Calculated properties

orthorhombic MgTe₂O₅(110)/tetragonal Ba₂ZrO₄(110) junction
functional: r2SCAN+rVV10 with HSE06 band edges
valence offset (film less substrate): 1.29 eV
conduction offset (film less substrate): -0.05 eV

RhHfY (space group C2/m)
functional: r2SCAN
electrons per atom (filled shells, Y 4d): 2.0
band centre from the Fermi level (filled shells, Y 4d): -1.91 eV
electrons per atom (filled shells, Hf 5d): 2.9
band centre from the Fermi level (filled shells, Hf 5d): -2.14 eV
electrons per atom (filled shells, Rh 4d): 8.3
band centre from the Fermi level (filled shells, Rh 4d): -3.12 eV

ZnRu₂Nb (space group Immm)
functional: r2SCAN
lattice constant a: 4.345 Å
lattice constant b: 4.348 Å
lattice constant c: 6.142 Å
density: 10.32 g/cm³
mean distance to the nearest neighbour: 2.660 Å
mean distance from Nb to its 8 nearest neighbours: 2.661 Å

HfZr2Pd4As4 (space group P1)
functional: r2SCAN+SOC
density of states within about 0.4 eV of the Fermi level: 0.207 states/eV per atom

Ge, substitutional Pb dopant, in the growth that favours it most
functional: r2SCAN with HSE06 band edges
formation energy with Fermi level at valence band top (charge 0): 0.93 eV

RhPtAu2Bi6 (space group P21/c)
functional: r2SCAN+rVV10
resistivity times mean free path along worst axis: 23.5 ×10⁻¹⁶ Ω m²

WLuO₄Cl (space group C2/m)
functional: r2SCAN
cohesive energy with spin-orbit coupling: 6.27 eV/atom

3R-TaS2 (space group R3m)
functional: HSE06
calculated band gap: 0.46 eV